Simulation summary

Compound; Symmetry; Functional; Unit cell volume (76 atoms) [Å³]
CuMn6(P3O10)(P2O7)2; P21/m, #11; r2SCANh; 912.0